Simulation summary

Calculations on pyrochlore-type indium pyrosilicate with DFT (r2SCAN) yield a conventional cell volume of 838.8 Å³ and a number of formula units Z of 8.
Calculations on SnHgK2Te4 in I-42m, No. 121 with PET-OMAD-S (machine-learned potential) yield a cell volume V of 527.1 Å³, a number of atoms in the cell of 16 and a volume per atom of 32.94 Å³.
With rev-vdW-DF2, we obtain for mullite-type Mn2BiO5 a unit cell volume (32 atoms) of 369.0 Å³.
With DFT-PBE, we obtain for ordered In0.5Ga0.5BN2 in P-42m, No. 111 a cell volume V of 75.23 Å³ and a number of atoms in the cell of 8.
Calculations on ZnAu5 in P-62m, No. 189 with AM05 yield a volume of the conventional unit cell of 100.1 Å³ and a number of formula units Z of 1.
With hybrid DFT (HSE06), we obtain for WHf in Fd-3m, No. 227 a unit cell volume of 291.1 Å³ and a number of atoms in the cell of 16.
With DFT-PBEsol, we obtain for Ag2ZnI4 in Aem2 a unit cell volume of 946.0 Å³ and a number of formula units Z of 4.
With DFT (r2SCAN), we obtain for Zn4Mg2Se5Te in P3m1, No. 156 a unit cell volume (12 atoms) of 299.2 Å³ and a volume per atom of 24.94 Å³.
With vdW-DF2, we obtain for WSeTe in P-6m2 a unit-cell volume of 160.8 Å³, a number of formula units Z of 2 and a volume per atom of 26.80 Å³.
With DFT (r2SCAN), we obtain for InHf3B in Pm-3m, No. 221 a cell volume of 96.35 Å³ and a number of atoms in the cell of 5.
Calculations on Sn4Ga6PdCuCa6 in P-62m, No. 189 with DFT-PBEsol yield a volume of the conventional unit cell of 398.6 Å³ and a number of atoms in the cell of 18.
Calculations on Al2Be2O5 in C2/m, No. 12 with DFT-PBE yield a unit-cell volume of 145.8 Å³ and a number of formula units Z of 2.
Calculations on RhPrAs in I4_1md, No. 109 with DFT (r2SCAN) yield a volume of the unit cell of 258.0 Å³, a number of atoms in the cell of 12 and a volume per atom of 21.50 Å³.
With DFT (r2SCAN), we obtain for SrSiS2 in P21/m a volume of the conventional unit cell of 220.9 Å³, a number of atoms in the cell of 8 and a volume per atom of 27.61 Å³.
Calculations on ZnAg2SiS2Te2 in C2, No. 5 with DFT-PBEsol yield a volume of the conventional unit cell of 384.5 Å³, a number of atoms in the cell of 16 and a volume per atom of 24.03 Å³.
Calculations on Ti2LaKO6 in I-42m, No. 121 with DFT-PBEsol yield a volume of the unit cell of 234.6 Å³ and a number of atoms in the cell of 20.